We ran HSE06 hybrid DFT on Cu on Zn's site in AgCuZnSnTe4 (I-4) and found that its (0/1-) thermodynamic transition level above the valence band edge is 0.06 eV and its (0/1-) thermodynamic transition level below the conduction band edge is 0.38 eV.

We ran DD-RSH-CAM on P vacancy in Ca3Al2P4 (C2/c) (site 8f at 0.16 0.09 0.94) and found that its (0/1-) thermodynamic transition level above the valence band edge is 1.77 eV and its (0/1-) thermodynamic transition level below the conduction band edge is 0.35 eV.

When the scandium vacancy in ScVO$_4$ (Cmcm, No. 63) is calculated with HSE06 hybrid DFT (remark: further charges may be stable), the (1-/3-) thermodynamic transition level above the valence band edge is 1.71 eV and the (1-/3-) thermodynamic transition level below the conduction band edge is 2.92 eV.

When the sulfur vacancy in Dy$_2$OS$_2$ (P2$_1$/c, No. 14) (site 4e at 0.42 0.22 0.47) is calculated with DD-RSH-CAM (remark: further charges may be stable; 4f levels left out), the (2+/1+) thermodynamic transition level above the valence band edge is 2.43 eV, the (2+/1+) thermodynamic transition level below the conduction band edge is 1.53 eV, the (1+/0) thermodynamic transition level above the valence band edge is 3.00 eV and the (1+/0) thermodynamic transition level below the conduction band edge is 0.95 eV.

We ran HSE06 hybrid DFT on nitrogen on the oxygen site in CsK$_2$Ho(PO$_4$)$_2$ (P-3m1, No. 164) (site 6i at 0.18 0.82 0.66) (remark: 4f levels left out) and found that its (1+/0) thermodynamic transition level above the valence band edge is 1.12 eV, its (1+/0) thermodynamic transition level below the conduction band edge is 5.69 eV, its (0/1-) thermodynamic transition level above the valence band edge is 2.69 eV and its (0/1-) thermodynamic transition level below the conduction band edge is 4.11 eV.

When a carbon interstitial in amorphous O-Ta (28.6 at.% Ta, balance O) (mean over sites) is calculated with HSE06 hybrid DFT (remark: this method failed its lab check; a learned potential made the glass), the (4+/2+) thermodynamic transition level above the valence band edge is 3.05 eV, the (4+/2+) thermodynamic transition level below the conduction band edge is 1.84 eV, the (2+/0) thermodynamic transition level above the valence band edge is 3.84 eV, the (2+/0) thermodynamic transition level below the conduction band edge is 1.04 eV, the (0/2-) thermodynamic transition level above the valence band edge is 3.80 eV and the (0/2-) thermodynamic transition level below the conduction band edge is 1.09 eV.

We ran r²SCAN+rVV10 with HSE06 band edges on a platinum interstitial in cubic InP (F-43m, No. 216) (remark: further charges may be stable) and found that its (2+/1+) thermodynamic transition level above the valence band edge is 0.11 eV, its (2+/1+) thermodynamic transition level below the conduction band edge is 1.31 eV, its (1+/0) thermodynamic transition level above the valence band edge is 0.46 eV and its (1+/0) thermodynamic transition level below the conduction band edge is 0.96 eV.

When the complex formed by tantalum on the zirconium site and nitrogen on the oxygen site in monoclinic ZrO$_2$ (P2$_1$/c, No. 14) is calculated with HSE06 hybrid DFT, the (5+/3+) thermodynamic transition level above the valence band edge is 1.23 eV, the (5+/3+) thermodynamic transition level below the conduction band edge is 3.98 eV, the (3+/0) thermodynamic transition level above the valence band edge is 1.57 eV, the (3+/0) thermodynamic transition level below the conduction band edge is 3.63 eV, the (0/1-) thermodynamic transition level above the valence band edge is 4.92 eV and the (0/1-) thermodynamic transition level below the conduction band edge is 0.29 eV.

We ran HSE06 hybrid DFT on Ga vacancy in Sr2ScGaS5 (Cmc21) (remark: further charges may be stable) and found that its (3+/1+) thermodynamic transition level above the valence band edge is 0.34 eV, its (3+/1+) thermodynamic transition level below the conduction band edge is 2.59 eV, its (1+/1-) thermodynamic transition level above the valence band edge is 1.33 eV, its (1+/1-) thermodynamic transition level below the conduction band edge is 1.60 eV, its (1-/3-) thermodynamic transition level above the valence band edge is 1.91 eV and its (1-/3-) thermodynamic transition level below the conduction band edge is 1.02 eV.

We ran r²SCAN with HSE06 band edges on a hydrogen interstitial in Na$_2$S$_2$O$_3$ (P2$_1$/c, No. 14) and found that its (0/1-) thermodynamic transition level above the valence band edge is 3.29 eV and its (0/1-) thermodynamic transition level below the conduction band edge is 2.40 eV.

We ran DD-RSH-CAM on chlorine on the sulfur site in Al$_4$(P$_2$S$_6$)$_3$ (C2, No. 5) (site 4c at 0.08 0.02 0.76) and found that its (1+/1-) thermodynamic transition level above the valence band edge is 2.09 eV and its (1+/1-) thermodynamic transition level below the conduction band edge is 1.61 eV.

When Mg on In's site next to N on O's site in bixbyite In2O3 (Ia-3) is calculated with HSE06 hybrid DFT (remark: at or just beyond a band edge in HSE06), the (1-/2-) thermodynamic transition level above the valence band edge is 2.63 eV and the (1-/2-) thermodynamic transition level below the conduction band edge is -0.03 eV.

We ran r²SCAN with HSE06 band edges on titanium on the aluminum site in rock salt AlN and found that its (1+/0) thermodynamic transition level above the valence band edge is 2.86 eV, its (1+/0) thermodynamic transition level below the conduction band edge is 3.20 eV, its (0/1-) thermodynamic transition level above the valence band edge is 4.06 eV, its (0/1-) thermodynamic transition level below the conduction band edge is 2.00 eV, its (1-/2-) thermodynamic transition level above the valence band edge is 5.17 eV and its (1-/2-) thermodynamic transition level below the conduction band edge is 0.89 eV.

We ran DD-RSH-CAM on Ag vacancy in CaAgScS3 (P21/m) (remark: further charges may be stable) and found that its (0/1-) thermodynamic transition level above the valence band edge is 0.14 eV and its (0/1-) thermodynamic transition level below the conduction band edge is 1.85 eV.

We ran r2SCAN meta-GGA on S on O's site next to interstitial H in α-quartz SiO2 (P3221) and found that its (1+/1-) thermodynamic transition level above the valence band edge is 4.12 eV.

We ran DD-RSH-CAM on lanthanum on the barium site in BaCu$_6$Ge$_2$S$_8$ (Pbcm, No. 57) and found that its (1+/1-) thermodynamic transition level above the valence band edge is 2.24 eV and its (1+/1-) thermodynamic transition level below the conduction band edge is 0.34 eV.

We ran HSE06 hybrid DFT on the complex formed by a hydrogen interstitial and the gallium vacancy in InGaZnO$_4$ (P2/m, No. 10) (an ordered alloy) (remark: the host may rearrange around v_Ga–H_i(+1)) and found that its (1+/2-) thermodynamic transition level above the valence band edge is 1.28 eV and its (1+/2-) thermodynamic transition level below the conduction band edge is 1.70 eV.

We ran HSE06 hybrid DFT on the complex formed by a hydrogen interstitial and yttrium on the germanium site in hexagonal GeO$_2$ and found that its (1+/0) thermodynamic transition level above the valence band edge is 1.26 eV and its (1+/0) thermodynamic transition level below the conduction band edge is 4.21 eV.

When the titanium vacancy in Ba$_2$TiSnO$_6$ (Fm-3m, No. 225) is calculated with r²SCAN with HSE06 band edges, the (1+/0) thermodynamic transition level above the valence band edge is 1.23 eV, the (1+/0) thermodynamic transition level below the conduction band edge is 3.26 eV, the (0/4-) thermodynamic transition level above the valence band edge is 1.43 eV and the (0/4-) thermodynamic transition level below the conduction band edge is 3.06 eV.

We ran HSE06 hybrid DFT on manganese on the scandium site in Rb$_2$YScTe$_4$ (P2/m, No. 10) and found that its (0/1-) thermodynamic transition level above the valence band edge is 0.20 eV and its (0/1-) thermodynamic transition level below the conduction band edge is 1.56 eV.

When lithium on the magnesium site in MgSeO$_4$ (Cmcm, No. 63) is calculated with r²SCAN with HSE06 band edges (remark: further charges may be stable), the (0/1-) thermodynamic transition level above the valence band edge is 1.65 eV and the (0/1-) thermodynamic transition level below the conduction band edge is 3.69 eV.

When a lithium interstitial in O1-NiO$_2$ is calculated with HSE06 hybrid DFT, the (1+/0) thermodynamic transition level above the valence band edge is 2.40 eV and the (1+/0) thermodynamic transition level below the conduction band edge is 0.09 eV.

We ran HSE06 hybrid DFT on chromium on the scandium site in Ba$_2$ScO$_3$F (I4mm, No. 107) and found that its (0/1-) thermodynamic transition level above the valence band edge is 4.12 eV and its (0/1-) thermodynamic transition level below the conduction band edge is 0.92 eV.

We ran HSE06 hybrid DFT on Al on C's site in Mg2C (Fm-3m) and found that its (2+/1+) thermodynamic transition level above the valence band edge is 0.39 eV, its (2+/1+) thermodynamic transition level below the conduction band edge is 1.01 eV, its (1+/0) thermodynamic transition level above the valence band edge is 0.74 eV, its (1+/0) thermodynamic transition level below the conduction band edge is 0.66 eV, its (0/1-) thermodynamic transition level above the valence band edge is 1.05 eV and its (0/1-) thermodynamic transition level below the conduction band edge is 0.35 eV.

When the beryllium vacancy in ZnBeGe$_2$N$_4$ (I-4, No. 82) is calculated with HSE06 hybrid DFT (remark: further charges may be stable), the (1-/2-) thermodynamic transition level above the valence band edge is 1.54 eV and the (1-/2-) thermodynamic transition level below the conduction band edge is 2.28 eV.

We ran r²SCAN+rVV10 with HSE06 band edges on cobalt on the magnesium site in Ba$_2$MgAs$_2$ (Cmc2$_1$, No. 36) and found that its (1+/0) thermodynamic transition level above the valence band edge is 0.06 eV, its (1+/0) thermodynamic transition level below the conduction band edge is 1.40 eV, its (0/1-) thermodynamic transition level above the valence band edge is 0.93 eV and its (0/1-) thermodynamic transition level below the conduction band edge is 0.54 eV.

When the complex formed by an oxygen interstitial and tungsten on the hafnium site in monoclinic HfO$_2$ (P2$_1$/c, No. 14) is calculated with PBE0 (remark: W_Hf–O_i(+2) is lower with its parts further apart), the (2+/0) thermodynamic transition level above the valence band edge is 2.12 eV.

When a hydrogen interstitial in La$_3$Cu$_3$Bi$_4$ (I-43d, No. 220) is calculated with DD-RSH-CAM, the (1+/0) thermodynamic transition level above the valence band edge is 0.30 eV and the (1+/0) thermodynamic transition level below the conduction band edge is 0.00 eV.

When the magnesium vacancy in Mg$_4$ZnO$_5$ (C2/m, No. 12) (site 4i at 0.2 0 0.8) is calculated with HSE06 hybrid DFT (remark: further charges may be stable), the (2+/1-) thermodynamic transition level above the valence band edge is 0.51 eV, the (2+/1-) thermodynamic transition level below the conduction band edge is 4.89 eV, the (1-/2-) thermodynamic transition level above the valence band edge is 0.96 eV and the (1-/2-) thermodynamic transition level below the conduction band edge is 4.44 eV.

We ran HSE06 hybrid DFT on Sc on Si's site next to Sc on Si's site in 4H-SiC (P63mc) and found that its (0/1-) thermodynamic transition level above the valence band edge is 0.48 eV, its (0/1-) thermodynamic transition level below the conduction band edge is 2.66 eV, its (1-/2-) thermodynamic transition level above the valence band edge is 0.93 eV and its (1-/2-) thermodynamic transition level below the conduction band edge is 2.21 eV.

When the hydrogen vacancy in C$_{14}$H$_{10}$N$_6$S$_4$Zn (P2$_1$2$_1$2, No. 18) is calculated with HSE06 hybrid DFT, the (1+/0) thermodynamic transition level above the valence band edge is 0.98 eV, the (1+/0) thermodynamic transition level below the conduction band edge is 1.65 eV, the (0/1-) thermodynamic transition level above the valence band edge is 1.12 eV and the (0/1-) thermodynamic transition level below the conduction band edge is 1.51 eV.

When S on Cl's site in Na6CdCl8 (Fm-3m) (site 24e at 0.24 0 0) is calculated with HSE06 hybrid DFT, the (0/1-) thermodynamic transition level above the valence band edge is 2.50 eV and the (0/1-) thermodynamic transition level below the conduction band edge is 3.09 eV.